Compound & Space group & System & Functional & Remark & Lowest zone-centre optic mode frequency (negative when imaginary) [cm⁻¹] \\
\hline
VMoGe4 & C2/m & - & PET-OMAD-S (machine-learned potential) & - & 132.2 \\
CoPdNi4 & P3m1 & -1.2% uniaxial strain along [11-20] & PET-OMat-S (machine-learned potential) & - & 63.30 \\
V$_{2}$MoN$_{3}$ & R32, rhombohedral & at the lattice parameters of Ta$_{2}$MoN$_{3}$ & HSE12s & - & 136.4 \\
vanadium monoselenide (VSe) & P6$_{3}$/mmc, hexagonal & (0001) biaxial strain, ε = -2.4% & hybrid DFT (HSE06) & not the ground state & 161.4 \\
SrCa$_{2}$LaNi & P4/mmm, tetragonal & (100) biaxial strain, ε = -2.25% & SevenNet-l3i5 (machine-learned potential) & - & -74.18 \\
InAl$_{3}$P$_{3}$Sb & Pmm2, orthorhombic & - & SG4 & - & 57.25 \\
SnSi$_{3}$Ge$_{4}$ & P3m1, trigonal & at a pressure of 1 GPa & DFT (r2SCAN) & - & 48.43 \\
VNi & P2$_{1}$/m, monoclinic & - & SevenNet-l3i5 (machine-learned potential) & - & 102.3 \\